Simulation summary

rhombohedral Ga4 In1 P3 Sb2 (R3m) by r²SCAN+D3(BJ)-ATM → cell volume V (hexagonal axes) 732.3 Å³, number of formula units Z 3
monoclinic Bi1 Ca1 O3 (P2₁/c) by GGA-PBEsol → volume of the conventional unit cell (20 atoms) 285.5 Å³